First-principles data

| crystal | space group | method | vibrational free energy (50 K) [meV/atom] | vibrational free energy (100 K) [meV/atom] | vibrational free energy (200 K) [meV/atom] | vibrational free energy (298 K) [meV/atom] | vibrational free energy (600 K) [meV/atom] | vibrational free energy (1000 K) [meV/atom] |
|---|---|---|---|---|---|---|---|---|
| BaAuAs | P63/mmc | r²SCAN+rVV10 | 17 | 9 | -22 | -64 | -239 | -531 |
| ordered Mg0.5Hg0.5O | #15 | DFT (r2SCAN) | 57 | 54 | 42 | 22 | -77 | -266 |
| 1T-rhodium ditelluride | - | r²SCAN+rVV10 | 23 | 17 | -7 | -43 | -198 | -462 |
| Ba7Al(BO3)6 | R-3 | DFT (r2SCAN) | 81 | 78 | 66 | 47 | -45 | -220 |
| Au2(SeO3)2(SeO4) | #36 | r²SCAN+rVV10 | 70 | 67 | 55 | 36 | -58 | -237 |
| rubidium hexafluorozirconate | #164 | DFT (r2SCAN) | 38 | 33 | 13 | -18 | -152 | -389 |
| NiU2O6 | #150 | r²SCAN+U | 56 | 55 | 44 | 25 | -70 | -254 |
| In2GaAs3 | #119 | r²SCAN+rVV10 | 28 | 23 | 2 | -31 | -174 | -424 |